{"formula": "TlRh5S8", "sg": "C2/m", "case": "temperature: 600, bands: hse06, carriers: holes, doping: 19", "xc": "strained cells' stresses (r2SCAN)", "longitudinal modulus, as AMSET was given it [GPa]": 124}